First-principles data

W₂ReTc intermetallic (Fm3̄m)
functional: DFT-PBEsol
mean atomic volume: 15.0 Å3/atom

A15 Mo3Ga (Pm-3n)
functional: DFT (r2SCAN)
DOS near E_F (about ±0.4 eV): 0.417 states/eV per atom
Voigt–Reuss–Hill shear modulus: 126.6 GPa
modulus of elasticity (Hill average): 323.9 GPa
elastic stiffness constant C11: 453.8 GPa
elastic stiffness constant C12: 140.0 GPa
elastic stiffness constant C44: 109.6 GPa